- GeAtBr in P3m1: r2SCAN+rVV10 volume per atom 33.2 Å³/atom
- FeCo3 in No. 166: HISS volume per atom 12.2 Å³/atom
- BaAl in No. 139: GGA-PBEsol volume per atom 32.3 Å³/atom
- Na2CaPt2 in I4/mmm: r²SCAN volume per atom 20.5 Å³/atom